## Y6IrO12 in No. 148
r2SCAN results
net magnetic moment μ: 0.00 μB/atom